Computed values

When VCs2I6 (R-3m) is calculated with r2SCAN+U+rVV10, the ΔEf is -1.05 eV per atom.
When HfU2Na2S6 (C2/m) is calculated with r2SCAN, the ΔEf is -1.76 eV per atom.
When Mn2BiO6 (P-31m) is calculated with r2SCAN+U, the ΔEf is -1.65 eV per atom.
When Ta2Ge (I4/mcm) is calculated with r2SCAN+rVV10, the ΔEf is -0.35 eV per atom.
When ordered GaAs0.5Sb0.5 (P4/nmm) is calculated with rMS-RPBEl, the ΔEf is 0.03 eV per atom.
We ran r2SCAN on Zr3CSe3 (P2_1/m) and found that its ΔEf is -1.45 eV per atom.
We ran r2SCAN+rVV10 on BiTm2Rb3Te6 (C2/m) and found that its ΔEf is -1.32 eV per atom.
We ran PBEsol on Ga7PAs5Sb (R3m) and found that its ΔEf is -0.28 eV per atom.
We ran PBEsol on MgGeTe2 (R-3m) and found that its ΔEf is -0.43 eV per atom.
We ran PET-OMat-S (machine-learned potential) on Sb3AsSeS2 (Cm) (remark: doubtful: it includes the strain energy of another functional's geometry) and found that its ΔEf is 0.00 eV per atom.
When Y5Ge4 (Pnma) is calculated with revTPSS, the ΔEf is -1.01 eV per atom.
We ran r2SCAN on InLiRb2F6 (Fm-3m) and found that its ΔEf is -3.03 eV per atom.
When Mg5Sc3 (I4/mmm) is calculated with r2SCAN, the ΔEf is -0.04 eV per atom.
We ran TM on Al2ZnCuBa2 (P-6m2) (remark: doubtful: it includes the strain energy of another functional's geometry) and found that its ΔEf is 0.01 eV per atom.
When LaCoInO5 (R-3) is calculated with r2SCAN+U, the ΔEf is -2.15 eV per atom.
We ran r2SCAN on Co8Ir (I4/mmm) and found that its ΔEf is 0.01 eV per atom.